Mo2NiPd6 (Fmmm) was studied in r2SCAN, where its ρλ figure of merit along the worst transport axis equals 16.3 ×10⁻¹⁶ Ω m² and its spin polarization P of the electric current equals 17 %.
MgIr3Ga2 (P4/mmm) was studied in r2SCAN, where its ρλ figure of merit along the worst transport axis equals 20.6 ×10⁻¹⁶ Ω m².